Computed values

Sr2Au3Sn5 (Ibam) by r²SCAN -> density of states at the Fermi level with spin-orbit coupling 0.37 per eV per atom
BaAg<sub>2</sub>SnSe<sub>2</sub>S<sub>2</sub> (C2) by HSE -> optical permittivity ε<sub>opt</sub> 6.21, n 2.49, birefringence Δn 0.230, optical reflectivity at photon energies below E<sub>g</sub> 0.183, electronic polarizability α<sub>e</sub> 31.8 Å³ per formula unit
NbBe<sub>12</sub> (I4/mmm) by r²SCAN -> single-crystal elastic constant C11 388 GPa, single-crystal elastic constant C12 -14.8 GPa, single-crystal elastic constant C13 58.5 GPa, single-crystal elastic constant C33 261 GPa, single-crystal elastic constant C44 157 GPa, single-crystal elastic constant C66 133 GPa
SrCa<sub>2</sub>Ga<sub>2</sub>Si<sub>2</sub> (Immm) by r²SCAN -> Ga 4s orbital occupancy per atom 1.2, gallium 4s band centre (filled states only, Fermi level at zero) -7.03 eV, Ga 4p orbital occupancy per atom 2.7, gallium 4p band centre (filled states only, Fermi level at zero) -2.83 eV, Si 3p orbital occupancy per atom 3.7, silicon 3p band centre (filled states only, Fermi level at zero) -2.17 eV